Calculated properties

| Crystal | Space group | Method | Size of the spin moment per chromium atom with spin-orbit interaction included [μB] | Size of the spin moment per neptunium atom with spin-orbit interaction included [μB] | net spin magnetisation including spin-orbit coupling [μB per formula unit] |
|---|---|---|---|---|---|
| Cl<sub>6</sub>CrNp | C2/m | r2SCAN+U+rVV10 | 2.91 | 3.39 | 6.88 |